Compound & Symmetry & Functional & Remark & Result \\
\hline
Ta2C & R-3m & r2SCAN meta-GGA & - & unit-cell volume (hexagonal axes, Z = 3) 125.2 Å³ \\
Hf₂NbRe₃ & Amm2 & r2SCAN meta-GGA & - & unit-cell volume 426.0 Å³; number of atoms in the cell 24 \\
Ti₃N & P6₃22 & r2SCAN meta-GGA & - & unit-cell volume (8 atoms) 110.2 Å³; volume per atom 13.78 Å³ \\
Mg6Ir2Au & P-3m1 & SCAN+rVV10 & - & unit-cell volume 147.8 Å³; number of formula units Z 1; volume per atom 16.42 Å³ \\
BaSrPCl & R3m & r2SCAN meta-GGA & - & unit-cell volume (hexagonal axes) 393.2 Å³; number of atoms in the cell 12; volume per atom 32.77 Å³ \\
Fe₂Ni₂PdPt₂ & C2/m & r2SCAN meta-GGA & - & unit-cell volume (Z = 2) 184.1 Å³ \\
Yb₂SnGe₂ & P4/mbm & r2SCAN meta-GGA & - & unit-cell volume (Z = 2) 231.8 Å³ \\
HfZrO₄ & Pmmn & MACE-MPA-0 (machine-learned potential) & - & unit-cell volume (12 atoms) 138.3 Å³ \\
Cu₂SnBr₆ & R-3 & HSE06+D3 & - & unit-cell volume (hexagonal axes) 769.8 Å³; number of formula units Z 3; volume per atom 28.51 Å³ \\
Hg₄P & R-3m & PET-OMat-S (machine-learned potential) & doubtful: it relaxed to a cell whose proportions differ from the given one's by over 8% & unit-cell volume (hexagonal axes, Z = 3) 367.4 Å³ \\
CdHgZn₂Te₄ & R3m & HSE06 hybrid DFT & - & unit-cell volume (hexagonal axes) 771.3 Å³; number of atoms in the cell 24 \\
Hg3S2F2 & I213 & r2SCAN meta-GGA & - & unit-cell volume (28 atoms) 548.0 Å³; volume per atom 19.57 Å³ \\